Ca₂Cu₄Se₃S in Cm, monoclinic; r2SCAN+rVV10; unit cell volume 372.7 Å³; number of formula units Z 2; volume per atom 18.63 Å³